DFT results

crystal; space group; system; theory; result
Pt3GaSi2; P21/m; -; DFT-r2SCAN; ΔHf -0.6 eV per atom
LaIr4In6; I-42m; -; DFT-r2SCAN; "single-crystal elastic constant C11 166 GPa; single-crystal elastic constant C12 100 GPa; single-crystal elastic constant C13 90.0 GPa; single-crystal elastic constant C33 199 GPa; single-crystal elastic constant C44 35.9 GPa; single-crystal elastic constant C66 32.5 GPa"
Cd3GeI8; R-3m; +1% biaxial strain in the (0001) plane, other dimensions held; r²SCAN+rVV10; "⟨dNN⟩ 3.006 Å; shortest Cd–X distance (X in the first shell) 2.999 Å; maximum first-shell bond length around cadmium 3.009 Å"
CaZnGeO4; Cmcm; at 300 K; DFT-r2SCAN; "lattice thermal conductivity κL of an individual 100 nm crystallite along the a axis 5.6 W/(m·K); κL along b in a single 100 nm grain 5.0 W/(m·K); intragranular κ_lat along the c axis (grain size 100 nm) 13 W/(m·K)"
LaCuOSe(102) (P4/nmm) deposited on Sb2Se3(100) (Pnma); -; -; r²SCAN+rVV10 with HSE06 band edges; "valence band lineup (film measured from the substrate) 0.869 eV; conduction band lineup (film measured from the substrate) 2.15 eV"
Zr4CoNi; I422; -; DFT-r2SCAN; ΔHf -0.2 eV per atom
elpasolite-type K2LiFeF6; -; -; r²SCAN+U; compression modulus 55 GPa
KTlMgF4; I4mm; -; DFT-r2SCAN; calculated Eg 4.5 eV
Sr4Zn2Ga; R-3m; -; DFT-r2SCAN; "interband contribution to ε2 at 0.5 eV 64; interband contribution to ε2 at 0.75 eV 56; interband contribution to ε2 at 1 eV 39; interband contribution to ε2 at 1.25 eV 26; interband contribution to ε2 at 1.5 eV 16; interband contribution to ε2 at 2 eV 9.5"
Pt2InF8; C2/m; ε_biax = +3% in the (010) plane, all other strains zero; DFT-PBEsol; density of states within about 0.4 eV of the Fermi energy 0.252 states/eV per atom
Cu4Fe2O5; C2; transition: Néel; HSE06 fit to orders; "molecular-field Néel point (HSE06 fit to ordered spin states) 1021 K; Curie-Weiss temperature from HSE06 energy mapping -1322 K"
AsAuF6; Fm-3m; same cell size and shape as SbAuF6; DFT-HSE06; calculated Eg 2.7 eV
BaNbF7; P21/m; 300 K; DFT-r2SCAN; "phonon frequency below which 50% of the heat is carried 55 cm-1; phonon frequency below which 90% of the heat is carried 465 cm-1"
Mg2Pt3Al; P-3m1; -; DFT-r2SCAN; "Pt 5d projected DOS at the Fermi level (states/eV per Pt atom) 0.34; Al 3p projected DOS at the Fermi level (states/eV per Al atom) 0.39"
BaAu2Ga3; P6/mmm; -; DFT-r2SCAN; calculated Eg 0.0 eV
Pd3AuZn4; P4/mmm; -; DFT-PBEsol; compression modulus 160 GPa
P-4m2 CdZnTe2(100) [zincblende (110)] on P63/mmc MoSe2(0001); -; -; r²SCAN+rVV10 with HSE06 band edges; "valence band lineup (film measured from the substrate) 0.0329 eV; conduction band lineup (film measured from the substrate) 0.161 eV"
alpha-LiN3; -; -; DFT-HSE06; calculated Eg 5.1 eV
MgWPd6; P4/mmm; -; DFT-r2SCAN; compression modulus 190 GPa
NaSr2InCl6; R3; -; r²SCAN+rVV10 shifted to the HSE06 gap; "photon energy at which the direct absorption coefficient reaches 1 μm⁻¹ 4.41 eV; calculated optical absorption onset relative to Eg 0.01 eV; photon energy at which the direct absorption coefficient reaches 10 μm⁻¹ 4.71 eV; absorption coefficient at 589 nm from direct transitions 0.00 per μm; ideal PCE at 0.5 μm absorber thickness (direct transitions only) 0.0 %"
Sr5ZrTi4O15; R-3m; -; DFT-r2SCAN; density 5.16 g/cm^3
Co3IrGeSi3; R3; -; r²SCAN+rVV10; mean atomic volume 12 Å3/atom
CuMgInTe3; Cm; -; r²SCAN and r²SCAN+rVV10; "refractive index for polarisation parallel to the b-axis 2.884; refractive index n for polarisation along θ = 89° from z, φ = 180° from x 2.906; refractive index n for polarisation along θ = 1° from z, φ = 0° from x 2.934"
ZnGa4Bi; C2/m; -; DFT-r2SCAN; "spectral extent of optical hyperbolicity 0.00 eV; average imaginary part of the interband relative permittivity (800–2500 nm) 60"
In(101) (I4/mmm)/Au(111) (Fm-3m); -; -; r²SCAN+rVV10; "work of interfacial separation 1.77 J m⁻²; shortest distance across the interface 2.73 Å; work function of the film minus that of the substrate -1.20 eV"
Na2Ca3PaS6; C2/m; -; r²SCAN shifted to the HSE06 gap; "b-axis refractive index at 589 nm 2.18; refractive index at 589 nm for light polarized almost perpendicular to the bc plane 2.19; refractive index at 589 nm at 5° to the c axis 2.23"
CsRb2CrH6; Fm-3m; -; DFT-HSE06; calculated minimum direct band gap 4.39 eV
(001) Gd5Ir2 surface; C2/c; GdIr-terminated, with Gd beneath; DFT-r2SCAN; work function 3.2 eV
AlN(10-10) (P63mc)/TiO2(110) (P42/mnm); -; -; r²SCAN+rVV10; "work of interfacial separation 1.28 J m⁻²; shortest distance across the interface 1.76 Å; dipole-induced potential shift at the interface -0.239 eV"
Ca2AuN; R3m; -; PET-MAD-S 1.6 (machine-learned potential); lowest ω_opt(Γ) (< 0 if imaginary) 82.58 cm-1
Hf2Ti4C3P3; C2/c; -; DFT-r2SCAN; ΔHf -1.1 eV per atom
U3TiGe5; P63/mcm; -; DFT-r2SCAN; magnetization M 0.2 Bohr magnetons per atom